TM gives CuCa2O4 (I4/mmm, no. 139) a unit-cell volume (Z = 2) of 164.7 Å³ and a volume per atom of 11.76 Å³.
DFT (PBE) gives half-Heusler LiMgBi (F-43m) a unit-cell volume (Z = 4) of 318.1 Å³ and a volume per atom of 26.51 Å³.
EAM (force field) predicts that MoTaTi (Imma, no. 74) has a unit cell volume of 212.2 Å³ and a number of formula units Z of 4.
r2SCAN meta-GGA predicts that TiHfSb (P-62m, no. 189) has a unit cell volume of 180.9 Å³, a number of formula units Z of 3 and a volume per atom of 20.10 Å³.
SevenNet-0 (machine-learned potential) predicts that AlGdO3 (R-3c, no. 167) has a unit cell volume (hexagonal axes) of 317.3 Å³ and a number of formula units Z of 6.
PBE0 predicts that AuNaSb (Pnma, no. 62) has a volume of the unit cell (Z = 4) of 286.8 Å³.
DFT (PBEsol) gives awaruite (FeNi3) a unit cell volume (Z = 1) of 42.39 Å³ and a volume per atom of 10.60 Å³.
DFT (PBEsol) gives Al4NiTi2Si (Pmmm, no. 47) a unit cell volume (Z = 1) of 113.4 Å³.
PET-OMAD-S (machine-learned potential) predicts that TiRb2ClBr5 (I4mm, no. 107) has a conventional cell volume of 552.4 Å³, a number of formula units Z of 2 and a volume per atom of 30.69 Å³.
r2SCANh gives ordered BeSn0.5Ge0.5P2 (I-4, no. 82) a volume of the conventional unit cell (16 atoms) of 297.3 Å³ and a volume per atom of 18.58 Å³.
DFT (PBEsol) gives TlCuK2F6 (Fm-3m, no. 225) a volume of the conventional unit cell (40 atoms) of 636.7 Å³ and a volume per atom of 15.92 Å³.
vdW-DF gives Ga2TeSe (P3m1, no. 156) a unit cell volume of 255.1 Å³ and a number of formula units Z of 2.
rev-vdW-DF2 predicts that PtTl2As2S6 (P-3, no. 147) has a cell volume (11 atoms) of 262.4 Å³.
MACE-MPA-0 (machine-learned potential) predicts that Zr2Mo2CN (I-4m2) has a conventional cell volume of 169.0 Å³, a number of atoms in the cell of 12 and a volume per atom of 14.08 Å³.
r2SCAN+rVV10 predicts that In2TlCsO4 (I-4, no. 82) has a unit cell volume (Z = 2) of 310.2 Å³.
DFT (PBE) gives MnS3 (Pnma, no. 62) a cell volume V of 260.3 Å³ and a number of formula units Z of 4.
PET-OMat-S (machine-learned potential) gives Mo3TiZr2N6 (P312, no. 149) a unit-cell volume (12 atoms) of 129.3 Å³ and a volume per atom of 10.77 Å³.
DFT (PBEsol) gives Hf2ZrNbSi4 (Pmm2) a conventional cell volume (8 atoms) of 134.9 Å³.
AM05 predicts that AlIn4Sb5 (R3m, no. 160) has a unit cell volume (hexagonal axes) of 1015 Å³ and a number of formula units Z of 3.
r2SCAN meta-GGA gives CdPd3H2 (Cmmm, no. 65) a cell volume V of 138.6 Å³, a number of formula units Z of 2 and a volume per atom of 11.55 Å³.
HSE12 predicts that NiMn3Ta2 (R-3m, no. 166) has a unit cell volume (hexagonal axes, Z = 3) of 230.1 Å³ and a volume per atom of 12.79 Å³.
r2SCAN meta-GGA predicts that MgCdZn2 (Cmmm) has a volume of the unit cell of 142.6 Å³ and a number of formula units Z of 2.
r2SCAN meta-GGA predicts that AgAl3As2Te2 (P-4m2) has a unit-cell volume of 212.5 Å³ and a number of formula units Z of 1.
r2SCAN+rVV10 gives BeTe (Pnnm) a cell volume V of 187.5 Å³ and a number of atoms in the cell of 8.